Calculated properties

When Ti4MoRu3 (P4/mmm) is calculated with r2SCAN, the ρλ figure of merit along the worst transport axis is 19.4 ×10⁻¹⁶ Ω m².